Computed values

[RPA@r2SCAN] copper indium selenide (CuInSe2) [C2/m, no. 12], P2/m order with 50% unlike pairs (remark: doubtful: it includes the strain energy of another functional's geometry): energy relative to the R-3m ordering = 8.458 meV/atom
[r2SCAN+rVV10 and r2SCAN] Zr2Se3S3 [Pm, no. 6]: highest electromechanical coupling k² in the thickness-shear mode = 0.1 %, maximum clamped-film piezoelectric constant e_31,f = 0.07 C m⁻², maximum piezoelectric energy-harvesting figure of merit (FOM) = 0.03 GPa
[DFT (PBEsol)] Mg2ZnCdHf2O8 [Imm2, no. 44]: atomic volume = 12.2 Å³ per atom
[r2SCAN+rVV10] half-Heusler CePdBi: calculated minimum direct band gap = 0.47 eV, calculated band gap with SOC = 0.32 eV
[r2SCAN meta-GGA] MgFeRh2 [P4/mmm]: B_0 = 162 GPa
[r2SCAN meta-GGA] Ca2LaSnN [P4/mmm]: La 5d orbital occupancy per atom = 2.0, La 5d-band center vs. E_F (occupied states) = -2.15 eV, La 4f orbital occupancy per atom = 0.2, La 4f-band center vs. E_F (occupied states) = -1.71 eV, Sn 5s orbital occupancy per atom = 1.5, Sn 5s-band center vs. E_F (occupied states) = -6.90 eV
[r2SCAN meta-GGA] CdZnO2 [Pmn2_1, no. 31]: m_e* along b = 0.11 m_0, electron effective mass along [001] = 0.11 m_0, electron effective mass along [100] = 0.12 m_0
[HSE06 hybrid DFT] TaGe [Cmmm, no. 65]: calculated band gap = 0.00 eV
[r2SCAN meta-GGA] Ag2Sb3S6 [C2/m, no. 12]: ⟨q_Bader⟩(Ag) = 0.51 e, ⟨q_Bader⟩(Sb) = 1.29 e, ⟨q_Bader⟩(S) = -0.81 e
[r2SCAN meta-GGA] NpO2 [Fm-3m]: energy above the hull (EAH) = 0.0 meV/atom, cohesive energy E_c = 7.04 eV per atom, volumetric mass density = 11.17 g/cm³, ΔE_f with SOC = -3.683 eV per atom; vs expt.: density 11.1 g/cm³ (fluorite), formation enthalpy -256.7 kcal/mol, or -3.711 eV/atom (298 K, oxygen bomb calorimetry)
[r2SCAN meta-GGA] LiPrO2 [P2_1/c, no. 14]: nearest-neighbour bond length d(Li–O) = 1.90 Å, nearest-neighbour bond length d(Pr–O) = 2.40 Å
[r2SCAN+rVV10 shifted to the HSE06 gap] digallium tetrabromide (GaBr2) [R3c, no. 161]: direct absorption edge (α = 1 μm⁻¹) = 4.32 eV, calculated E_onset − E_g = 0.19 eV, direct absorption edge (α = 10 μm⁻¹) = 4.47 eV, 589 nm absorption coefficient due to k-conserving transitions = 0.00 per μm, ideal solar conversion efficiency of a 0.5 micron thick PV cell without phonon-assisted absorption = 0.0 %
[r2SCAN meta-GGA] V8C7 [P4_332, no. 212], dilute Sr_{V} (remark: with a chemical potential of -1.21 eV for the replaced atom): heat of solution ΔH_sol from the pure element = 5.45 eV
[HSE06 hybrid DFT] GaAlH4S2BrCl5 [P1, no. 1]: calculated minimum direct band gap = 5.30 eV
[r2SCAN+rVV10] C9H4OF4 [P1, no. 1]: G-modulus = 6.3 GPa, tensile modulus = 16.6 GPa, Poisson's ratio = 0.31, volumetric mass density = 1.83 g/cm³, B = 13.2 GPa, universal elastic anisotropy index = 5.9
[r2SCAN meta-GGA] Ni3InSnS2 [R-3m, no. 166]: B_0 = 80 GPa
[r2SCAN meta-GGA] Zr2Rh3Si [R-3m, no. 166]: interband ε_2 at 3 eV = 17, interband ε_2 at 5 eV = 9.4
[r2SCAN+rVV10] bismuth selenide chloride (BiSeCl) [Pnma, no. 62], at 300 K: wavenumber below which vibrational modes carry 50% of the heat current = 31 cm^-1, wavenumber below which vibrational modes carry 90% of the heat current = 116 cm^-1
[HSE06 hybrid DFT] Cs2Np2O7 [C2/m, no. 12]: highest Np on-site moment magnitude within atom-centered spheres = 0.85 Bohr magnetons
[r2SCAN meta-GGA] Sc2InN3 [Immm, no. 71], +0.8% biaxial strain in the (010) plane: minimum optical phonon frequency ω_min at the Γ point (imaginary modes negative) = 134.5 cm^-1, average κ_L at room temperature = 14.38 W/(m K), average lattice thermal conductivity of the isotopically pure crystal at room temperature = 14.39 W/(m K)
[HSE06 hybrid DFT] BaIn2(P2O7)2 [C2/c]: calculated minimum direct band gap = 6.26 eV, calculated band gap with SOC = 6.19 eV
[r2SCAN meta-GGA] La6Sn3O2 [I4/mmm, no. 139]: stiffness matrix element C11 = 97.7 GPa, stiffness matrix element C12 = 49.2 GPa, stiffness matrix element C13 = 36.7 GPa, stiffness matrix element C33 = 117 GPa, stiffness matrix element C44 = 30.2 GPa, stiffness matrix element C66 = 36.6 GPa
[HSE06+SOC] In0.5625Ga0.4375As0.75Sb0.25–AlAsSb (Sb fraction 0.9375) heterointerface, (001) orientation, at the in-plane lattice constant of InAs: conduction band offset ΔE_c (positive if lower in In0.5625Ga0.4375As0.75Sb0.25) = 1.160 eV, valence band offset ΔE_v (positive if lower in AlAs0.0625Sb0.9375) = 0.110 eV, calculated energy gap of In0.5625Ga0.4375As0.75Sb0.25 = 0.194 eV, calculated energy gap of AlAs0.0625Sb0.9375 = 1.465 eV
[r2SCAN meta-GGA] PtZnSi [Pnma, no. 62]: interband ε_2 at 0.5 eV = 54, interband ε_2 at 0.75 eV = 52, interband ε_2 at 1 eV = 40, interband ε_2 at 1.25 eV = 30, interband ε_2 at 1.5 eV = 31, interband ε_2 at 2 eV = 16
[r2SCAN+U] Ba2MnB6O12 [R-3]: mean Mn spin moment together with the spin it induces in its surroundings = 5 Bohr magnetons
[r2SCAN+U] cobalt dititanate (CoTi2O5) [Cmcm, no. 63]: magnetic transition temperature from mean-field theory (MFT) = 50 K, Weiss constant θ = -48 K, spin-wave bandwidth = 8.9 meV, spin-wave velocity along the fastest direction = 4.7 km/s
[r2SCAN shifted to the HSE06 gap] CaIn2F8 [C2/m, no. 12]: long-wavelength refractive index = 1.46, ion-clamped dielectric constant = 2.14, refractive index n (λ = 589 nm) = 1.47, birefringence in the long-wavelength limit = 0.026, 589 nm birefringence = 0.027, ν_d = 81
[r2SCAN meta-GGA] Pd5Zn3 [Pbam]: mean imaginary part of the interband dielectric function from 800 to 2500 nm = 50
[r2SCAN+rVV10 with HSE06 band edges] Fe(111)/Ag2BaSnS4(010) (remark: this method failed a lab check: a barrier's change between two metals on one substrate): electron Schottky barrier = 0.639 eV, hole Schottky barrier = 0.682 eV
[PET-OMat-S (machine-learned potential)] W6Cu7 [R-3m, no. 166]: atomic volume = 13.5 Å³ per atom
[r2SCAN meta-GGA] Dion–Jacobson CsBiNb2O7: highest polar LO phonon frequency = 945 cm^-1
[r2SCAN meta-GGA] LaRh4B4 [P4_2/n, no. 86]: La 5d PDOS at E_F (states/eV/La atom) = 0.31, La 4f PDOS at E_F (states/eV/La atom) = 0.046, Rh 4d PDOS at E_F (states/eV/Rh atom) = 0.35, B 2p PDOS at E_F (states/eV/B atom) = 0.14